compound, symmetry, method, result
hexagonal CsIrTe₂, P6₃/mmc, r2SCAN, cell volume (Z = 2) 247.5 Å³
tetragonal HfCuGa₅, P4/mmm, vdW-DF3-opt1, cell volume 115.3 Å³; number of formula units Z 1